DFT results

Y3Pd3Al8 in C2/m; r2SCAN; (ρλ)_max (worst transport axis): 35.1 ×10⁻¹⁶ Ω m²
Ag<sub>3</sub>Ga<sub>2</sub>Al<sub>4</sub> in P-1, #2; r2SCAN; ε<sub>2</sub>^inter(3 eV): 12; ε<sub>2</sub>^inter(5 eV): 2.6
PdAuAgIn in Pmmm, #47; PET-OMat-S (machine-learned potential); Voigt–Reuss–Hill shear modulus: 28.79 GPa; modulus of elasticity (Hill average): 79.51 GPa; ν<sub>VRH</sub>: 0.381; longitudinal acoustic velocity (polycrystalline average): 3.503 km/s; S-wave velocity of the polycrystalline material: 1.537 km/s; elastic Debye temperature θ<sub>D</sub>: 197.4 K
Hf<sub>2</sub>AlB<sub>6</sub>, thin (10-10)-oriented layer, about 9 Å thick ({11-20} on the underlying hexagonal axes), with Zr for the outermost Hf; HSEsol+SOC; workfunction: 4.10 eV
Hf<sub>5</sub>N<sub>2</sub> in C2/c, #15; r2SCAN; bulk modulus B<sub>0</sub>: 174 GPa
Ti<sub>3</sub>CN<sub>2</sub> in P-3m1, #164; mBEEF (remark: doubtful: it includes the strain energy of another functional's geometry); E<sub>f</sub>: -1.56 eV atom⁻¹
Al<sub>3</sub>GaO<sub>6</sub> in Pc, #7, +2% uniaxial strain along [010], other dimensions held; PBEsol; lowest q = 0 optical phonon frequency ν<sub>opt</sub> (minus sign if imaginary): 158.2 cm⁻¹; mean electronic dielectric constant ε<sub>∞</sub>: 3.773; directionally averaged long-wavelength refractive index: 1.942
Hg<sub>3</sub>Se<sub>2</sub>F<sub>2</sub> in I2<sub>1</sub>3, #199; HSE06; calculated E<sub>g</sub>: 2.63 eV
Heusler MnCo<sub>2</sub>Sn, +1% uniaxial strain along [110]; PET-OMat-S (machine-learned potential); energy relative to the unstrained structure: 0.892 meV atom⁻¹; uniaxial stress (tension positive): 2.144 GPa
gallium orthovanadate in P2/c, #13; r²SCANh; V/N: 9.5 A^3/atom
FeGa<sub>5</sub> in I4/mcm, #140, Pt replacing Fe (Pt<sub>Fe</sub>), 1 in 8; r2SCAN; ΔE<sub>sub</sub>: -1.62 eV
C8H20AuClN4O2 in C2/c; HSE06; calculated E<sub>g</sub>: 4.84 eV
columbium in P6<sub>3</sub>/mmc, #194; r2SCAN; Nb–Nb nearest-neighbor distance: 2.67 angstrom
Ru<sub>7</sub>IrO<sub>16</sub> in Immm, #71; r2SCAN; fractional change in magnetic moment per fractional change in volume: 4.39; K: 261 GPa
CrVMoO<sub>7</sub> in P-1, #2; HSE06; largest atom-resolved magnetic moment: 2.39 μB; magnetisation μ<sub>0M</sub>: 0.00 T; lowest energy among non-FM spin configurations, referenced to FM: -5 meV per magnetic atom
orthorhombic tungsten hemicarbide; the Boltzmann equation for a metal (r²SCAN, scaled by Ziman's formula, with PBEsol's spin-orbit correction); phonon-limited resistivity at 77 K from the Ziman formula (r2SCAN, including any spin-orbit correction): 7.47 uOhm cm